Crystal & Symmetry & Functional & Result \\
\hline
ZrTe & P4/nmm, no. 129 & r2SCAN+rVV10 & interband ε2 (3 eV) 8.6; interband ε2 (5 eV) 9.6 \\
Nb3V2W4 & P-3m1, no. 164 & r²SCAN & interband ε2 (3 eV) 19; interband ε2 (5 eV) 23 \\
Ac3SnN & Pm-3m, no. 221 & r2SCAN+rVV10 & interband ε2 (3 eV) 9.8; interband ε2 (5 eV) 5.8 \\
Ba2PdAuIn4 & Amm2, no. 38 & r²SCAN & interband ε2 (3 eV) 12; interband ε2 (5 eV) 4.2 \\
BaSr2SiO & P4/mmm & r2SCAN+rVV10 & interband ε2 (0.5 eV) 9.6; interband ε2 (0.75 eV) 8.6; interband ε2 (1 eV) 8.5; interband ε2 (1.25 eV) 8.5; interband ε2 (1.5 eV) 9.3; interband ε2 (2 eV) 9.6 \\
LaRhIn & P-62m, no. 189 & r²SCAN & interband ε2 (0.5 eV) 93; interband ε2 (0.75 eV) 52; interband ε2 (1 eV) 27; interband ε2 (1.25 eV) 24; interband ε2 (1.5 eV) 19; interband ε2 (2 eV) 20 \\
NiGaSi & F-43m, no. 216 & r²SCAN & interband ε2 (3 eV) 27; interband ε2 (5 eV) 11 \\
Mg2RhGe & R3m, no. 160 & r²SCAN & interband ε2 (3 eV) 8.9; interband ε2 (5 eV) 7.4 \\
CaF & P4/nmm, no. 129 & r2SCAN+rVV10 & interband ε2 (3 eV) 1.8; interband ε2 (5 eV) 1.4 \\
La8In & C2/m & r²SCAN & interband ε2 (3 eV) 8.9; interband ε2 (5 eV) 3.8 \\
LaSb2P & Pm & r2SCAN+rVV10 & interband ε2 (3 eV) 16; interband ε2 (5 eV) 9.8 \\
Ca3Au2Zn & P4/mmm, no. 123 & r²SCAN & interband ε2 (3 eV) 6.6; interband ε2 (5 eV) 5.0 \\
Mg8RhBi2 & C2/m, no. 12 & r²SCAN & interband ε2 (0.5 eV) 24; interband ε2 (0.75 eV) 29; interband ε2 (1 eV) 27; interband ε2 (1.25 eV) 25; interband ε2 (1.5 eV) 23; interband ε2 (2 eV) 26 \\
Y3PdPt2In3 & P-62m, no. 189 & r²SCAN & interband ε2 (3 eV) 11; interband ε2 (5 eV) 7.6 \\
HfMn2 & P63/mmc, no. 194 & r²SCAN & interband ε2 (0.5 eV) 40; interband ε2 (0.75 eV) 41; interband ε2 (1 eV) 41; interband ε2 (1.25 eV) 38; interband ε2 (1.5 eV) 33; interband ε2 (2 eV) 25 \\
Nb5Cu4Ge4 & I4/m, no. 87 & r²SCAN & interband ε2 (3 eV) 17; interband ε2 (5 eV) 11 \\
Sr2FeMoO6 & C2/m, no. 12 & r2SCAN+U & interband ε2 (0.5 eV) 0.13; interband ε2 (0.75 eV) 1.6; interband ε2 (1 eV) 8.2; interband ε2 (1.25 eV) 3.5; interband ε2 (1.5 eV) 2.6; interband ε2 (2 eV) 0.31 \\
La5S6 & C2/m, no. 12 & r2SCAN+rVV10 & interband ε2 (3 eV) 1.3; interband ε2 (5 eV) 6.6 \\
Y6GeTe3S2 & C2/m, no. 12 & r2SCAN+rVV10 & interband ε2 (0.5 eV) 42; interband ε2 (0.75 eV) 15; interband ε2 (1 eV) 5.5; interband ε2 (1.25 eV) 3.6; interband ε2 (1.5 eV) 8.5; interband ε2 (2 eV) 8.2 \\
LaRhIrSnP & P4/nmm, no. 129 & r²SCAN & interband ε2 (3 eV) 15; interband ε2 (5 eV) 11 \\
Ca4AgGa & P4/mmm, no. 123 & r²SCAN & interband ε2 (3 eV) 2.7; interband ε2 (5 eV) 3.4 \\
WRuRhIr & Pmmm, no. 47 & r²SCAN & interband ε2 (0.5 eV) 36; interband ε2 (0.75 eV) 48; interband ε2 (1 eV) 50; interband ε2 (1.25 eV) 64; interband ε2 (1.5 eV) 57; interband ε2 (2 eV) 51 \\
Li13Cd3 & Amm2, no. 38 & r²SCAN & interband ε2 (0.5 eV) 83; interband ε2 (0.75 eV) 39; interband ε2 (1 eV) 18; interband ε2 (1.25 eV) 8.8; interband ε2 (1.5 eV) 5.1; interband ε2 (2 eV) 3.9 \\
Y2Au3Si & Fmmm, no. 69 & r²SCAN & interband ε2 (0.5 eV) 45; interband ε2 (0.75 eV) 55; interband ε2 (1 eV) 44; interband ε2 (1.25 eV) 27; interband ε2 (1.5 eV) 16; interband ε2 (2 eV) 10 \\